First-principles data

Task: estimate the HSE12s result for Al4AuCuSc6 (space group I4/mmm, #139).
Answer: unit cell volume (Z = 2) 459.1 Å³ and volume per atom 19.13 Å³

Q: What does DFT-r2SCAN give for HfPt2 (space group Cmcm, #63)?
A: The unit cell volume (Z = 4) is 205.1 Å³.

Task: estimate the DFT-PBEsol result for BaO6SW (space group P3, #143).
Answer: unit cell volume 138.8 Å³, number of formula units Z 1 and volume per atom 15.43 Å³

Q: What does DFT (LDA) give for BN4SbSi (space group R3, #146)?
A: The unit cell volume (hexagonal axes, Z = 3) is 307.9 Å³ and the volume per atom is 14.66 Å³.

Q: What does r2SCAN+rVV10 give for Al2EuMg2N4 (space group Cm, #8)?
A: The unit cell volume (18 atoms) is 218.2 Å³.

Q: What does revPBE+D3 give for half-Heusler HfPdSn (space group F-43m, #216)?
A: The unit cell volume is 247.7 Å³ and the number of atoms in the cell is 12.

Task: estimate the rVV10 result for r-BN (space group R3m).
Answer: unit cell volume (hexagonal axes) 54.50 Å³ and number of atoms in the cell 6

Task: estimate the DFT-r2SCAN result for Cu5Fe3 (space group P4/mmm, #123).
Answer: unit cell volume (Z = 1) 93.60 Å³